Simulation summary

Calculations on Mo3Ti3C2N4 in P3m1, #156 with PBE yield a unit cell volume (Z = 1) of 122.7 Å³.

With CAM-B3LYP, we obtain for ZnKN3O6 in R3, #146 a unit cell volume (hexagonal axes, Z = 3) of 410.0 Å³ and a volume per atom of 12.42 Å³.

With PBEsol, we obtain for Hf2O in Pnnm a unit cell volume (Z = 2) of 89.69 Å³.

With r²SCAN, we obtain for Ga3BAs4 in P-43m, #215 a unit cell volume (8 atoms) of 162.9 Å³ and a volume per atom of 20.36 Å³.

Calculations on HfMoO5 in P21/c with r²SCAN+rVV10 yield a unit cell volume of 758.8 Å³, a number of formula units Z of 8 and a volume per atom of 13.55 Å³.

Calculations on SnPtMn2 in F-43m, #216 with PET-OMat-S (machine-learned potential) (remark: not the ground state) yield a unit cell volume (Z = 4) of 256.0 Å³ and a volume per atom of 16.00 Å³.

Calculations on BiSbTe3 in Cc, #9 with PBEsol yield a unit cell volume of 643.9 Å³ and a number of formula units Z of 4.

With PBE, we obtain for GaLiSe2 in R3m, #160 a unit cell volume (hexagonal axes) of 291.1 Å³ and a number of atoms in the cell of 12.

Calculations on Al6AsSb5 in Pmm2, #25 with r²SCAN yield a unit cell volume of 339.4 Å³ and a number of atoms in the cell of 12.

With SevenNet-0 (machine-learned potential), we obtain for Ni2SrAs2 in I4/mmm, #139 a unit cell volume of 180.0 Å³, a number of atoms in the cell of 10 and a volume per atom of 18.00 Å³.

Calculations on 4H-Ge in P6_3/mmc, #194 with PET-OMAD-S (machine-learned potential) yield a unit cell volume (8 atoms) of 182.3 Å³ and a volume per atom of 22.78 Å³.

Calculations on In2Na in I4/mmm, #139 with PBEsol yield a unit cell volume (Z = 2) of 153.2 Å³.